Calculated properties

Q: What does r2SCAN give for calcium dioxide (C2/c)?
A: The total spin moment per formula unit is 0.00 μB.